Computed values

Formula & Space group & Functional & Result \\
\hline
KEuAg2Te4 & P4mm, tetragonal & r2SCAN+rVV10 & silver 4d density of states at the Fermi energy per eV per silver atom 0.041; europium 5d density of states at the Fermi energy per eV per europium atom 0.066; europium 4f density of states at the Fermi energy per eV per europium atom 3.35; tellurium 5s density of states at the Fermi energy per eV per tellurium atom 0.011; tellurium 5p density of states at the Fermi energy per eV per tellurium atom 0.25 \\
orthorhombic Zr$_{2}$RhAl & Amm2, no. 38 & r2SCAN meta-GGA & zirconium 4d density of states at the Fermi energy per eV per zirconium atom 0.89; rhodium 4d density of states at the Fermi energy per eV per rhodium atom 0.42; aluminum 3p density of states at the Fermi energy per eV per aluminum atom 0.33 \\
rhombohedral Pu$_{2}$Ir$_{3}$Zn & R$\bar{3}$m, no. 166 & r2SCAN meta-GGA & plutonium 6d density of states at the Fermi energy per eV per plutonium atom 0.38; plutonium 5f density of states at the Fermi energy per eV per plutonium atom 2.23; iridium 5d density of states at the Fermi energy per eV per iridium atom 0.54; zinc 3d density of states at the Fermi energy per eV per zinc atom 0.027 \\
HfRhIr2 & P4/mmm & r2SCAN meta-GGA & hafnium 5d density of states at the Fermi energy per eV per hafnium atom 0.34; rhodium 4d density of states at the Fermi energy per eV per rhodium atom 0.60; iridium 5d density of states at the Fermi energy per eV per iridium atom 0.69 \\
cubic TiVMn$_{2}$ & Fm$\bar{3}$m, no. 225 & r2SCAN meta-GGA & titanium 3d density of states at the Fermi energy per eV per titanium atom 0.69; vanadium 3d density of states at the Fermi energy per eV per vanadium atom 0.36; manganese 3d density of states at the Fermi energy per eV per manganese atom 0.61 \\
orthorhombic TaNb$_{6}$Ir & Cmmm, no. 65 & r2SCAN meta-GGA & tantalum 5d density of states at the Fermi energy per eV per tantalum atom 0.83; niobium 4d density of states at the Fermi energy per eV per niobium atom 0.70; iridium 5d density of states at the Fermi energy per eV per iridium atom 0.30 \\
Y2AgSi3 & Fmmm & r2SCAN meta-GGA & yttrium 4d density of states at the Fermi energy per eV per yttrium atom 0.50; silver 4d density of states at the Fermi energy per eV per silver atom 0.045; silicon 3p density of states at the Fermi energy per eV per silicon atom 0.088 \\
tetragonal SrMgCuSn$_{2}$ & I$\bar{4}$m2, no. 119 & r2SCAN meta-GGA & strontium 4d density of states at the Fermi energy per eV per strontium atom 0.18; copper 3d density of states at the Fermi energy per eV per copper atom 0.087; tin 5s density of states at the Fermi energy per eV per tin atom 0.021; tin 5p density of states at the Fermi energy per eV per tin atom 0.35 \\
IrGe4 & Ccce & r2SCAN meta-GGA & iridium 5d density of states at the Fermi energy per eV per iridium atom 0.17; germanium 4s density of states at the Fermi energy per eV per germanium atom 0.034; germanium 4p density of states at the Fermi energy per eV per germanium atom 0.19 \\
monoclinic HfTi$_{2}$Ni$_{3}$PdAs$_{4}$ & Pm, no. 6 & r2SCAN meta-GGA & hafnium 5d density of states at the Fermi energy per eV per hafnium atom 0.20; titanium 3d density of states at the Fermi energy per eV per titanium atom 0.39; nickel 3d density of states at the Fermi energy per eV per nickel atom 0.17; palladium 4d density of states at the Fermi energy per eV per palladium atom 0.071; arsenic 4s density of states at the Fermi energy per eV per arsenic atom 0.004; arsenic 4p density of states at the Fermi energy per eV per arsenic atom 0.063 \\
trigonal Ti$_{10}$AuSn$_{6}$ & P$\bar{3}$1m, no. 162 & r2SCAN meta-GGA & titanium 3d density of states at the Fermi energy per eV per titanium atom 0.83; gold 5d density of states at the Fermi energy per eV per gold atom 0.089; tin 5s density of states at the Fermi energy per eV per tin atom 0.005; tin 5p density of states at the Fermi energy per eV per tin atom 0.064 \\
Sr3CaFe4O12 & Amm2 & r2SCAN+U & strontium 4d density of states at the Fermi energy per eV per strontium atom 0.002; calcium 3d density of states at the Fermi energy per eV per calcium atom 0.003; iron 3d density of states at the Fermi energy per eV per iron atom 0.12; oxygen 2p density of states at the Fermi energy per eV per oxygen atom 0.14 \\
orthorhombic Pd$_{3}$Se$_{2}$ & Cmcm, no. 63 & r2SCAN meta-GGA & palladium 4d density of states at the Fermi energy per eV per palladium atom 0.46; selenium 4p density of states at the Fermi energy per eV per selenium atom 0.55 \\
tetragonal Zr$_{3}$Mn$_{2}$Ni & P4/mmm, no. 123 & r2SCAN meta-GGA & zirconium 4d density of states at the Fermi energy per eV per zirconium atom 0.63; manganese 3d density of states at the Fermi energy per eV per manganese atom 0.27; nickel 3d density of states at the Fermi energy per eV per nickel atom 0.50 \\
wurtzite HgTe & - & r2SCAN+rVV10 & mercury 5d density of states at the Fermi energy per eV per mercury atom 0.001; tellurium 5s density of states at the Fermi energy per eV per tellurium atom 0.00; tellurium 5p density of states at the Fermi energy per eV per tellurium atom 0.007 \\
Y3Mg3IrCu2 & P-62m & r2SCAN meta-GGA & yttrium 4d density of states at the Fermi energy per eV per yttrium atom 1.47; iridium 5d density of states at the Fermi energy per eV per iridium atom 0.41; copper 3d density of states at the Fermi energy per eV per copper atom 0.092 \\